According to r²SCAN with HSE06 band edges, Sc3CoC4 on c-BN(110) (remark: this method failed its lab check) has an electron Schottky barrier of 2.53 eV and a hole Schottky barrier of 3.25 eV.
According to r²SCAN+rVV10 with HSE06 band edges, the monoclinic Ni3Sn4 (001)/chalcopyrite MgGeAs2 (001) interface (remark: this method failed a lab check: a barrier's change between two metals on one substrate) has an electron Schottky barrier of 1.03 eV and a hole Schottky barrier of 0.48 eV.
At the r²SCAN+rVV10 with HSE06 band edges level, the bcc K (110)/cubic CaF2 (110) interface, lattice match 3 (remark: this method failed a lab check: a barrier's change between two metals on one substrate) shows an electron Schottky barrier of 1.60 eV and a hole Schottky barrier of 7.90 eV.
According to r²SCAN+rVV10 with HSE06 band edges, TiN(001) on AlF3(01−12) (rhombohedral trifluoride structure) has an electron Schottky barrier of 1.12 eV.
At the r²SCAN+rVV10 with HSE06 band edges level, the AlB2-type ThNi2 (10-10)/cubic CsPbF3 (110) interface, lattice match 2 (remark: this method failed a lab check: a barrier's change between two metals on one substrate) shows an electron Schottky barrier of 1.84 eV and a hole Schottky barrier of 0.917 eV.
At the r²SCAN+rVV10 with HSE06 band edges level, the hexagonal Zr3Al3C5 (0001)/hexagonal SrCuAs (0001) interface (remark: this method failed a lab check: a barrier's change between two metals on one substrate) shows an electron Schottky barrier of 0.79 eV and a hole Schottky barrier of -0.26 eV.
According to r²SCAN+rVV10 with HSE06 band edges, the cubic Fe (110)/orthorhombic KNbO3 (010) interface (remark: this method failed a lab check: a barrier's change between two metals on one substrate) has an electron Schottky barrier of 0.00703 eV and a hole Schottky barrier of 3.28 eV.
At the r²SCAN+rVV10 with HSE06 band edges level, the cubic LaSn3 (111)/hexagonal ZnO (0001)A interface (remark: this method failed a lab check: a barrier's change between two metals on one substrate) shows an electron Schottky barrier of -0.0700 eV and a hole Schottky barrier of 2.59 eV.